Formula	Space group	Case	observed	Theory	Remark	Result
Tl₂TeI₆	P2₁/c, No. 14	-	-	r²SCAN+rVV10	-	isochoric molar heat capacity at 50 K 164.7 J/(mol K); isochoric molar heat capacity at 100 K 204.3 J/(mol K); isochoric molar heat capacity at 200 K 218.7 J/(mol K); isochoric molar heat capacity at 298 K 222.3 J/(mol K); isochoric molar heat capacity at 600 K 224.1 J/(mol K); isochoric molar heat capacity at 1000 K 224.1 J/(mol K)
rubidium plutonium tin telluride (Rb₄Pu₃SnTe₈)	R-3m, No. 166	-	-	r²SCAN+rVV10	-	ΔE_hull 21 meV/atom; cohesive energy per atom 3.62 eV/atom; N(EF) 0.73 per eV per atom; unrenormalized Sommerfeld coefficient γ0 27.4 mJ/(mol K²); volumetric mass density 6.00 g/cc; spin-orbit-corrected formation energy per atom -1.236 eV/atom
Cr₃Rh₃Ir₂ intermetallic	Immm, No. 71	-	-	r2SCAN	-	ΔE_hull 46 meV/atom; cohesive energy per atom 5.28 eV/atom; N(EF) 0.81 per eV per atom; unrenormalized Sommerfeld coefficient γ0 15.20 mJ/(mol K²); volumetric mass density 12.86 g/cc; spin-orbit-corrected formation energy per atom -0.160 eV/atom
Sc₂PdAu intermetallic	Fm-3m, No. 225	-	-	r2SCAN	-	ΔE_hull 9 meV/atom; cohesive energy per atom 4.77 eV/atom; N(EF) 0.68 per eV per atom; unrenormalized Sommerfeld coefficient γ0 6.40 mJ/(mol K²); volumetric mass density 8.76 g/cc; spin-orbit-corrected formation energy per atom -0.896 eV/atom
sodium cobalt selenide (Na₂CoSe₂)	Ibam, No. 72	-	-	r2SCAN	-	isochoric molar heat capacity at 50 K 47.0 J/(mol K); isochoric molar heat capacity at 100 K 89.5 J/(mol K); isochoric molar heat capacity at 200 K 113.5 J/(mol K); isochoric molar heat capacity at 298 K 119.5 J/(mol K); isochoric molar heat capacity at 600 K 123.5 J/(mol K); isochoric molar heat capacity at 1000 K 124.0 J/(mol K)
amorphous Si51Al34La15 oxynitride with 39% N	-	-	-	r²SCAN+rVV10	a learned potential made the glass	phonon contribution to the entropy at 300 K 1.71 k_B per atom; phonon zero-point energy 94.9 meV/atom
EuNiB₃O₇	Cmme, No. 67	-	-	r²SCAN+U	-	ΔE_hull 0.0 meV/atom; N(EF) 0.22 per eV per atom; unrenormalized Sommerfeld coefficient γ0 6.1 mJ/(mol K²); volumetric mass density 5.55 g/cc
Ti₂InC MAX phase	-	element: In	-	r²SCAN, harmonic, at constant volume	-	r2SCAN harmonic phonon heat capacity at 298 K 80.4 J/(mol K)
magnesium scandium vanadium nitride (MgScV₂N)	P4/mmm, No. 123	-	-	PBEsol+DMFT	-	Sommerfeld constant 16.205 mJ/(mol K²)
C49 TiSi₂	-	-	TiSi2 (face-centred orthorhombic, Fddd): Sommerfeld coefficient 3.36 mJ/(mol K²) (single crystal, low-temperature heat capacity)	PBEsol+DMFT	-	Sommerfeld constant 1.812 mJ/(mol K²)
Pr₃HfAs₂F₇	P-3, No. 147	-	-	a learned potential, harmonic, on a structure that the potential relaxed and DFT didn't	-	upper-to-lower edge frequency ratio of the lowest phonon band gap (machine-learning potential, 1 if no gap) 1; ZPE (MLIP) 41.1 meV/atom; vibrational entropy at 298 K by a learned potential 372 J/(mol K)
HfZr2Zn6	P6/mmm	-	-	r2SCAN	-	ΔE_hull 19 meV/atom; cohesive energy per atom 3.28 eV/atom; N(EF) 0.66 per eV per atom; unrenormalized Sommerfeld coefficient γ0 13.95 mJ/(mol K²); volumetric mass density 8.25 g/cc; spin-orbit-corrected formation energy per atom -0.326 eV/atom